Calculated properties

r²SCAN+rVV10 with HSE06 band edges run on P63/mmc Zr(10-10) on R-3m CaCN2(01-12) (remark: this method failed a lab check: a barrier's change between two metals on one substrate) finished: electron barrier = 1.56 eV, hole barrier = 3.29 eV